The (100) face of KSbO3-type Bi3Ir3O11 was studied in DFT (r2SCAN) (remark: on (100), next to Ir), where its r2SCAN activation energy for dissociation of adsorbed H2 equals 0.31 eV and its transition-state (TS) energy for H2 splitting at the r2SCAN level equals -0.48 eV.